First-principles data

formula & method & result \\
\hline
Au overlayer on Ag(111) & RPBE & min. ΔE$_{ex}$ with the 2nd layer -0.07 eV; signed deviation of OH from the scaling relation 0.09 eV; dissolution potential 1.54 V \\
Os(0001) with a lattice strain of +2% (400 °C, 100 Pa) & RPBE & min. ΔE$_{ex}$ with the 2nd layer 0.00 eV; O + H barrier height 1.67 eV; barrier height for OH + H 0.86 eV \\